IrAs$_{1.5}$Sb$_{1.5}$ (Im$\bar{3}$), random substitutional alloy by r2SCAN meta-GGA → mean nearest neighbour distances (Ir–As) 2.51 Å, mean nearest neighbour distances (Ir–Sb) 2.59 Å, mean nearest neighbour distances (As–As) 2.67 Å, mean nearest neighbour distances (As–Sb) 2.73 Å, mean nearest neighbour distances (Sb–Sb) 2.83 Å
U$_{2}$SnS$_{6}$ (C2/m) by r²SCAN+rVV10 → sizes of spin moments (with spin-orbit coupling, U) 1.12 μB
Sn$_{2}$GeSSe$_{5}$ (P3m1) by DFT-LDA (remark: without LO-TO splitting) → highest zone-center phonon frequency 311 cm⁻¹
rhombohedral NaAsF$_{6}$ (10$\bar{1}$4) (R$\bar{3}$), outermost layer F, subsurface F, from the bulk band edges by r2SCAN meta-GGA → surface electron affinity 3.80 eV
Pt by LAK → elastic constant C33 285 GPa, elastic constant C44 82.8 GPa, elastic constant C66 82.8 GPa [measured: C44 = 76.5 GPa (single crystal, 300 K)]
AgAu$_{5}$Zn$_{2}$ (Immm) by r2SCAN meta-GGA → field gradient Vzz (Ag) 4.26 ×10²¹ V/m², field gradient's asymmetry (Ag) 0.29, field gradient Vzz (Zn) 6.25 ×10²¹ V/m², field gradient's asymmetry (Zn) 0.48, quadrupole coupling size (Zn) 18.4 MHz, highest NQR line (Zn) 5.31 MHz
Mg$_{2}$V$_{3}$O$_{8}$ (C2/m) by GW (G0W0@r²SCAN) → quasiparticle weight at valence top 0.66, quasiparticle weight at conduction bottom 0.68
Gd$_{3}$Co$_{3}$Ga (Cmcm) by r2SCAN meta-GGA → volume 19.7 Å³ per atom
Y$_{2}$ZnAl (Fm$\bar{3}$m) by r2SCAN meta-GGA (remark: metallic, and in good metals electrons carry most of the heat) → electronic thermal conductivity by Wiedemann Franz at 300 K 24 W/(m K), bulk over shear modulus 1.49, longitudinal sound speed 5.09 km/s, transverse sound speed 3.03 km/s, mean sound speed 3.35 km/s, Debye temperature 350 K, minimum lattice thermal conductivity 0.76 W/(m K)
CsHS (P2$_{1}$/m) by HSE06+BSE → binding energy of the lowest direct exciton 1.288 eV, energy of the lowest bright exciton 2.919 eV, refractive index at 589 nm with excitons 1.896
CsFe3(SeO3)2F6 (P-3m1), (10-12) surface, ending in F over O by r²SCAN+U → surface energy 0.52 J/m²
fcc Ru by r2SCAN meta-GGA → colour CIELAB (L*) 89, colour CIELAB (a*) -1, colour CIELAB (b*) -2, colour CIELAB (C*) 2
HfMo2O8 (P-3m1) by HSE06 hybrid DFT → calculated least direct gap 4.87 eV
ordered Ge$_{0.75}$Sn$_{0.25}$ (R3m) by DFT (PBEsol) (remark: metallic, and in good metals electrons carry most of the heat; the lattice part leaves out scattering by electrons, so may be too high) → lowest optical phonon at the zone centre (negative if imaginary) 47.60 cm⁻¹, mean lattice thermal conductivity at 300 K 22.31 W/(m K), lattice thermal conductivity across the c axis at 300 K 23.08 W/(m K), lattice thermal conductivity along the c axis at 300 K 20.78 W/(m K), mean lattice thermal conductivity at 300 K with a single isotope of each element 24.25 W/(m K)
Cs$_{3}$(B$_{12}$H$_{12}$)At (R$\bar{3}$m) by r2SCAN meta-GGA → nearest neighbours (B–H) 1.20 Å, nearest neighbours (Cs–H) 3.21 Å, nearest neighbours (Cs–At) 3.72 Å
Ta$_{4}$Pd$_{3}$Se$_{16}$ (C2/m) by r²SCAN+rVV10 → mean Bader basin volume (Pd) 15.5 Å³, mean Bader basin volume (Ta) 12.8 Å³, mean Bader basin volume (Se) 25.7 Å³
MnAgZnIn (P4mm), -0.75% [110] uniaxial strain by DFT (PBEsol) (remark: doubtful: it relaxed to a cell whose proportions differ from the given one's by over 8%) → calculated band gap 0.00 eV
CuZn(110)/rutile-structured TiO$_{2}$(101) interface by r²SCAN+rVV10 → spacing 1.78 Å
tetragonal zircon BiVO$_{4}$ (I4$_{1}$/amd), p-type transport by r²SCAN + SOC → Seebeck coefficient at 600 K (doping 1e+18 per cm³) 664 μV/K, Seebeck coefficient at 600 K (doping 1e+19 per cm³) 467 μV/K, Seebeck coefficient at 600 K (doping 1e+20 per cm³) 274 μV/K, Seebeck coefficient at 600 K (doping 1e+21 per cm³) 115 μV/K
Ba$_{4}$SnSbO (Cmcm) by r²SCAN+rVV10 → electrons per atom (filled shells, Sb 5s) 1.8, band centre from the Fermi level (filled shells, Sb 5s) -7.99 eV, electrons per atom (filled shells, Sb 5p) 4.8, band centre from the Fermi level (filled shells, Sb 5p) -1.19 eV, electrons per atom (filled shells, O 2p) 5.3, band centre from the Fermi level (filled shells, O 2p) -2.90 eV
VNi$_{4}$Pt$_{4}$ (I4/mmm) by r²SCAN + SOC → orbital moments (spins along c, V) 0.001 μB, orbital moments (spins along [110], V) -0.004 μB
HgCdTe2 (P-4m2), F on Te's site, in the growth that favours it most by r²SCAN+rVV10 with HSE06 band edges (remark: further charges may be stable) → formation energy with Fermi level in mid gap 1.03 eV
C6H8FeN8O2S2 (C2/c) by r²SCAN+rVV10 → field gradient Vzz (Fe) 20.5 ×10²¹ V/m², field gradient's asymmetry (Fe) 0.37, field gradient Vzz (O) -15.1 ×10²¹ V/m², field gradient's asymmetry (O) 0.66, quadrupole coupling size (O) 9.37 MHz, highest NQR line (O) 2.62 MHz
ZrSe$_{5}$ (Cmcm), electron carriers by r²SCAN + SOC (remark: The undoped crystal's own electrons and holes change the coefficient by 10 μV/K or more up to 10¹⁸ per cm³ at 300 K, up to 10¹⁹ at 600 K and up to 10²⁰ at 900 K, and the second set's often at heavier doping and lower temperature too. Those values hang on the gap, and on giving electrons and holes the same relaxation time. r2SCAN usually makes a gap too narrow. HSE06 gives these bands a gap of 0.19 eV) → Seebeck coefficient at 900 K (doping 1e+18 per cm³) -38 μV/K, Seebeck coefficient at 900 K (doping 1e+19 per cm³) -70 μV/K, Seebeck coefficient at 900 K (doping 1e+20 per cm³) -164 μV/K, Seebeck coefficient at 900 K (doping 1e+21 per cm³) -58 μV/K
Dy(HCO2)3 (R3m) by r2SCAN meta-GGA → highest mode slope 4.6 cm-1/GPa, highest mode Gruneisen parameter 0.14, least Gruneisen parameter of modes from 50 cm-1 -1.9, bulk modulus 94 GPa
CaEu(OH)$_{2}$Cl$_{2}$ (P3m1) by r2SCAN meta-GGA → magnetisation 0.60 T
NiRu$_{4}$Ir$_{4}$ (I4/mmm), 193Ir Mössbauer spectrum by r2SCAN meta-GGA → isomer shift against Ir metal (Ir) 0.70 mm/s
Mg$_{8}$Pt$_{2}$Ag (C2/m) by r2SCAN meta-GGA → nearest neighbours (Mg–Pt) 2.62 Å, nearest neighbours (Mg–Ag) 2.84 Å
ordered Ga$_{0.875}$Al$_{0.125}$As$_{0.25}$Sb$_{0.75}$ (Pm) by HSE06 hybrid DFT → calculated band gap 0.43 eV
CsKTeO$_{3}$ (P$\bar{3}$m1) by r2SCAN meta-GGA → mean electron effective mass 1.60 electron masses
Li8Ti4O11 (P1) by r²SCAN + SOC → valence spin splitting 0.00 meV, conduction spin splitting 0.00 meV
Li2AgSb (F-43m), 121Sb Mössbauer spectrum by r2SCAN meta-GGA → isomer shift against InSb (Sb) 1.63 mm/s, quadrupole coupling (Sb) 0.00 mm/s